First-principles data

We ran r2SCAN+SOC on MgCo4In in F-43m and found that its Co orbital moment for magnetization along the a axis is 0.084 μ_B. When Ge5Si11 in P1 is calculated with r2SCAN+SOC (remark: The undoped crystal's own electrons and holes change the coefficient by 10 μV/K or more up to 10¹⁹ per cm³ at 900 K, and the second set's often at heavier doping and lower temperature too. Those values hang on the gap, and on giving electrons and holes the same relaxation time. r2SCAN usually makes a gap too narrow. HSE06 gives these bands a gap of 1.03 eV), the intrinsic σ/τ at 600 K is 0.010 ×10¹⁸ per Ω m s and the intrinsic σ/τ at 900 K is 0.20 ×10¹⁸ per Ω m s. We ran DFT-HSE06 on SrAsF in Cmcm and found that its calculated bandgap is 0.00 eV. When the (10-11) facet of Sc12ZrAl3 in P-6m2 is calculated with RPBE, the ΔE_ads of undissociated N2 at the RPBE level is -3.21 eV. When Pm-3m RuAl(100) on I-42d AgGaS2(101) is calculated with r2SCAN+rVV10 with HSE06 band edges (remark: this method failed a lab check: a barrier's change between two metals on one substrate), the Ec − EF at the interface is 1.10 eV and the EF − Ev at the interface is 1.17 eV. We ran DFT-HSE06 on SrMg2Ga2N4 in Cm and found that its κL along the highest-κL direction (BTE, HSE06, 300 K) is 13.13 W/m-K and its HSE06 gain in phonon thermal conductivity at 300 K on removing isotope scattering is 1.77 %. We ran HSE06, of the electrons alone, at long wavelengths on strontium molybdate(VI) (SrMoO4) in C2/m and found that its linear birefringence is 0.016 and its RI is 1.631. As measured, SrMoO4 (I41/a) has a refractive index of 1.91 (at 589 nm). When Ba2SrCaSb2O in Immm is calculated with HSE06+SOC, the σa/τ (undoped, 600 K) is 0.0036 ×10¹⁸ per Ω m s, the σa/τ (undoped, 900 K) is 0.072 ×10¹⁸ per Ω m s, the undoped electrical conductivity over relaxation time along the b axis at 600 K is 0.0026 ×10¹⁸ per Ω m s, the undoped electrical conductivity over relaxation time along the b axis at 900 K is 0.053 ×10¹⁸ per Ω m s, the c-axis electrical conductivity per relaxation time σ/τ of the undoped material at 600 K is 0.00032 ×10¹⁸ per Ω m s and the c-axis electrical conductivity per relaxation time σ/τ of the undoped material at 900 K is 0.0062 ×10¹⁸ per Ω m s. When orthorhombic barium silicide is calculated with HSE06+SOC, the thermoelectric power of the undoped crystal at 600 K with density-of-states scattering is 353 μV K⁻¹ and the thermoelectric power of the undoped crystal at 900 K with density-of-states scattering is 214 μV K⁻¹. When BaLaPt2Sb2 in P-3m1 is calculated with r2SCAN+rVV10, the average interband ε₂ between 800 and 2500 nm is 18. When Ca3Sb2Te2S4 in R-3m is calculated with r2SCAN and r2SCAN+rVV10, the high-frequency dielectric constant is 9.55, the ionic contribution to the dielectric constant is 27.3, the RI is 3.09, the linear birefringence is 0.704, the reflectance in the transparent region below the gap is 0.261 and the high-frequency polarizability α∞ is 51.0 Å³ per formula unit. When Tl3Cr2PaSe6 in C2/m is calculated with r2SCAN+rVV10, the zz component of the Cr electric-field-gradient tensor in its principal axis system is -0.62 ×10²¹ V/m², the ηQ(Cr) is 0.43, the absolute value of eQV_zz/h at the chromium nucleus is 2.26 MHz and the frequency of the uppermost Cr NQR line is 1.16 MHz. When O-site Cl (site 1 of 2) in Rb4RhO5 in I4 (1 in 15) is calculated with DD-r2SCANH (remark: doubtful), the calculated maximum gap around the Fermi energy is 1.329 eV. When MnFeO(BO3) in Pnma is calculated with r2SCAN+U, the calculated lowest direct bandgap is 0.77 eV. We ran DFT-r2SCAN on VRh4Ga3 in P4/mmm and found that its K0 is 210 GPa. We ran DFT-r2SCAN on HfCu6Ga6 in Immm and found that its ρλ along the worst axis is 17.3 ×10⁻¹⁶ Ω m².